First-principles data

With r2SCAN, harmonic, at constant volume, we obtain for Rh4Zn3Ge [P4/mmm, #123] a harmonic heat capacity at 298 K by r2SCAN of 188.0 J/(mol K).
With r2SCAN meta-GGA, we obtain for Ni14RhPt [Amm2, #38] an energy above hull of 37 meV/atom, a cohesive energy of 4.75 eV/atom, a states at Fermi level of 1.07 per eV per atom, an unenhanced Sommerfeld coefficient of 40.3 mJ/(mol K²), a density of 10.36 g/cm³ and a formation energy with spin-orbit coupling of 0.013 eV/atom.
Calculations on Sc5Sn3 [P63/mcm] with r2SCAN meta-GGA yield an isochoric heat capacity (50 K) of 57.6 J/(mol K), an isochoric heat capacity (100 K) of 130.4 J/(mol K), an isochoric heat capacity (200 K) of 176.8 J/(mol K), an isochoric heat capacity (298 K) of 188.8 J/(mol K), an isochoric heat capacity (600 K) of 196.8 J/(mol K) and an isochoric heat capacity (1000 K) of 198.4 J/(mol K).
Calculations on Cs3RhO3 [Cmcm, #63] with r2SCAN+rVV10 yield a vibrational entropy (50 K) of 56.7 J/(mol K), a vibrational entropy (100 K) of 123.2 J/(mol K), a vibrational entropy (200 K) of 212.8 J/(mol K), a vibrational entropy (298 K) of 272.3 J/(mol K), a vibrational entropy (600 K) of 385.7 J/(mol K) and a vibrational entropy (1000 K) of 472.5 J/(mol K).
In experiments on Ti3AlC2 (P63/mmc), the Sommerfeld coefficient is 4.5 mJ/(mol K²) (MAX phase, low-temperature heat capacity). Calculations on titanium aluminium carbide 312 (Ti3AlC2) [P6_3/mmc, #194] with r2SCAN+DMFT at 600 K with a fixed double counting yield a magnetic ions' share of the states at the poorer edge of the gap by DMFT, taken as 0 if there is no gap or a wide band sets it of 0.00 % and an electronic heat capacity coefficient by DMFT of 4.08 mJ/(mol K²).
Calculations on AuSbPo [C2/c, #15] with r2SCAN+rVV10 yield an energy above hull of 0.0 meV/atom, a cohesive energy of 3.07 eV/atom, a states at Fermi level of 0.05 per eV per atom, an unenhanced Sommerfeld coefficient of 0.33 mJ/(mol K²), a density of 10.33 g/cm³ and a formation energy with spin-orbit coupling of -0.017 eV/atom.
With r2SCAN meta-GGA, we obtain for InGa [C2/m, #12] a cohesive energy of 2.56 eV/atom, a states at Fermi level of 0.40 per eV per atom, an unenhanced Sommerfeld coefficient of 1.88 mJ/(mol K²) and a density of 6.77 g/cm³.
With r2SCAN+rVV10, we obtain for SnGeSe4 [P-42c] an isochoric heat capacity (50 K) of 61.8 J/(mol K), an isochoric heat capacity (100 K) of 102.6 J/(mol K), an isochoric heat capacity (200 K) of 133.2 J/(mol K), an isochoric heat capacity (298 K) of 141.6 J/(mol K), an isochoric heat capacity (600 K) of 147.6 J/(mol K) and an isochoric heat capacity (1000 K) of 148.8 J/(mol K).
Calculations on Sr3Ni2Ir7 [R-3m, #166] with r2SCAN meta-GGA yield an energy above hull of 39 meV/atom, a cohesive energy of 5.63 eV/atom, a states at Fermi level of 0.82 per eV per atom, an unenhanced Sommerfeld coefficient of 23.2 mJ/(mol K²), a density of 13.54 g/cm³ and a formation energy with spin-orbit coupling of -0.259 eV/atom.
With r2SCAN meta-GGA, we obtain for Ni2AuSn4 [R-3m, #166] an energy above hull of 0.0 meV/atom, a cohesive energy of 3.86 eV/atom, a states at Fermi level of 0.36 per eV per atom, an unenhanced Sommerfeld coefficient of 5.95 mJ/(mol K²), a density of 9.51 g/cm³ and a formation energy with spin-orbit coupling of -0.182 eV/atom.
With r2SCAN meta-GGA, we obtain for Mg2Co3Ga [P63/mmc] an energy above hull of 9 meV/atom, a cohesive energy of 3.54 eV/atom, a states at Fermi level of 0.32 per eV per atom, an unenhanced Sommerfeld coefficient of 4.56 mJ/(mol K²) and a density of 5.89 g/cm³.
Calculations on NiAsO3 [P-31m, #162] with r2SCAN+U, quasi-harmonic to first order, at constant pressure, with the electrons' part, if any yield a heat capacity at constant pressure at 300 K by r2SCAN+U of 93.5 J/(mol K).
Calculations on ScCoIr [Imma, #74] with r2SCAN meta-GGA yield an energy above hull of 95 meV/atom, a cohesive energy of 5.95 eV/atom, a states at Fermi level of 0.61 per eV per atom, an unenhanced Sommerfeld coefficient of 4.32 mJ/(mol K²), a density of 10.77 g/cm³ and a formation energy with spin-orbit coupling of -0.655 eV/atom.
With r2SCAN+rVV10, we obtain for Na2Sn3Te6 [C2/m, #12] an energy above hull of 34 meV/atom, a cohesive energy of 2.97 eV/atom, a states at Fermi level of 0.40 per eV per atom, an unenhanced Sommerfeld coefficient of 10.2 mJ/(mol K²), a density of 5.50 g/cm³ and a formation energy with spin-orbit coupling of -0.450 eV/atom.
Calculations on Y2Si [P-62m, #189] with PET-OMat, harmonic, on a structure that the potential relaxed and DFT didn't yield a ratio of the lowest phonon gap's upper edge to its lower (1 if there is no gap) by a learned potential of 1.22, a zero-point energy by a learned potential of 27.9 meV per atom and a vibrational entropy at 298 K by a learned potential of 108.3 J/(mol K).
With r2SCAN, harmonic, at constant volume, we obtain for Li2ScHfN3 [P2_1/m, #11] a harmonic heat capacity at 298 K by r2SCAN of 124.6 J/(mol K).
In the lab, CoSi2 (Fm-3m) shows a Sommerfeld coefficient of 3.69 mJ/(mol K²) (low-temperature specific heat). Calculations on fluorite-type cobalt disilicide (CoSi2) with PBEsol+DMFT yield an electronic heat capacity coefficient γ of 2.550 mJ/(mol K²).
With PBEsol+DMFT, we obtain for VGeAs [I4mm, #107] (on the lattice of NbGeAs) an electronic heat capacity coefficient γ of 7.665 mJ/(mol K²).
With harmonic phonons in HSE06 (as a correction to r2SCAN's), we obtain for GaSbO4 [P21/c] (element: Ga) a ratio of the lowest phonon gap's upper edge to its lower (1 if there is no gap) by HSE06 of 1, a zero-point energy by HSE06 of 76.4 meV per atom, a vibrational entropy at 298 K by HSE06 of 96.6 J/(mol K), a harmonic heat capacity at 298 K by HSE06 of 106.8 J/(mol K), a mean frequency of Ga's vibrations by HSE06 of 224 cm⁻¹ and a mean force constant of Ga by HSE06 of 253.5 N/m.
In experiments on NbSe2 (P63/mmc), the Sommerfeld coefficient is 20.49 mJ/(mol K²) and the density is 6.3 g/cm³ (hexagonal, 298 K). Calculations on 2H-NbSe2 [P63/mmc] with r2SCAN+rVV10 yield an energy above hull of 0.0 meV/atom, a cohesive energy of 5.07 eV/atom, a states at Fermi level of 0.28 per eV per atom, an unenhanced Sommerfeld coefficient of 1.98 mJ/(mol K²) and a density of 6.14 g/cm³.
With PBEsol+DMFT, we obtain for cobalt distannide (CoSn2) [I4/mcm, #140] (-3% uniaxial strain along [110]) an electronic heat capacity coefficient γ of 5.058 mJ/(mol K²).
Calculations on the (0001) face of heazlewoodite-type nickel subselenide (Ni3Se2) (19.0 Å film) with PBEsol+DMFT yield an electronic heat capacity coefficient γ of 11.435 mJ/(mol K²).
With r2SCAN meta-GGA, we obtain for Nb2MnRh3 [Cmmm] an energy above hull of 11 meV/atom, a cohesive energy of 5.85 eV/atom, a states at Fermi level of 0.54 per eV per atom, an unenhanced Sommerfeld coefficient of 7.68 mJ/(mol K²) and a density of 10.13 g/cm³.
With r2SCAN meta-GGA, we obtain for ScPt2Ge [P6_3/mmc, #194] an energy above hull of 29 meV/atom, a cohesive energy of 5.83 eV/atom, a states at Fermi level of 0.33 per eV per atom, an unenhanced Sommerfeld coefficient of 3.12 mJ/(mol K²), a density of 12.38 g/cm³ and a formation energy with spin-orbit coupling of -0.993 eV/atom.